When AgIn$_{4}$Ga [I4/mcm] is calculated with r²SCAN, the bare Drude plasma energy is 6.37 eV, the minimum unscreened ħω_p over polarizations is 6.11 eV, the lowest plasmon energy ħω_pl is 11.30 eV, the quasi-static Q$_{LSPR}$ (−ε$_{1}$/ε$_{2}$) at 633 nm is 1.5, the α$_{s}$ (opaque sample) is 15 % and the T$_{vis}$ of a 10 nm film is 13 %.

We ran r²SCAN on V$_{2}$ReRu [P4/mmm] and found that its bare Drude plasma energy is 5.34 eV, its minimum unscreened ħω_p over polarizations is 4.96 eV, its lowest plasmon energy ħω_pl is 11.84 eV, its α$_{s}$ (opaque sample) is 37 %, its T$_{vis}$ of a 10 nm film is 13 % and its width of the hyperbolic frequency range is 0.00 eV.

We ran r²SCAN on Ca$_{2}$Rh$_{5}$Ge$_{4}$ [Fmmm] and found that its bare Drude plasma energy is 3.89 eV, its minimum unscreened ħω_p over polarizations is 1.99 eV, its lowest plasmon energy ħω_pl is 16.92 eV, its quasi-static Q$_{LSPR}$ (−ε$_{1}$/ε$_{2}$) at 633 nm is 0.18, its α$_{s}$ (opaque sample) is 44 % and its T$_{vis}$ of a 10 nm film is 35 %.

We ran r²SCAN on URuGa [P$\bar{6}$2m] and found that its bare Drude plasma energy is 2.52 eV, its minimum unscreened ħω_p over polarizations is 2.45 eV, its lowest plasmon energy ħω_pl is 15.65 eV, its α$_{s}$ (opaque sample) is 40 %, its T$_{vis}$ of a 10 nm film is 17 % and its width of the hyperbolic frequency range is 0.00 eV.

We ran r²SCAN on Rh5IrPt2 [I4/mmm] and found that its bare Drude plasma energy is 7.43 eV, its minimum unscreened ħω_p over polarizations is 6.70 eV, its quasi-static Q$_{LSPR}$ (−ε$_{1}$/ε$_{2}$) at 633 nm is 1.1, its α$_{s}$ (opaque sample) is 17 %, its T$_{vis}$ of a 10 nm film is 11 % and its width of the hyperbolic frequency range is 0.00 eV.

We ran r²SCAN on Ca$_{2}$CuSn$_{3}$ [Pmm2] and found that its bare Drude plasma energy is 3.12 eV, its minimum unscreened ħω_p over polarizations is 2.82 eV, its lowest plasmon energy ħω_pl is 12.56 eV, its α$_{s}$ (opaque sample) is 52 %, its T$_{vis}$ of a 10 nm film is 21 % and its width of the hyperbolic frequency range is 0.05 eV.

When La$_{3}$AgAl$_{3}$Ge$_{2}$ [P$\bar{6}$2m] is calculated with r²SCAN, the bare Drude plasma energy is 2.59 eV, the minimum unscreened ħω_p over polarizations is 2.00 eV, the lowest plasmon energy ħω_pl is 13.41 eV, the α$_{s}$ (opaque sample) is 42 %, the T$_{vis}$ of a 10 nm film is 18 % and the width of the hyperbolic frequency range is 0.00 eV.

We ran r²SCAN on BaPt2Si [Pnma] and found that its bare Drude plasma energy is 2.32 eV, its minimum unscreened ħω_p over polarizations is 1.79 eV, its lowest plasmon energy ħω_pl is 11.97 eV, its quasi-static Q$_{LSPR}$ (−ε$_{1}$/ε$_{2}$) at 633 nm is 0.04, its α$_{s}$ (opaque sample) is 48 % and its T$_{vis}$ of a 10 nm film is 32 %.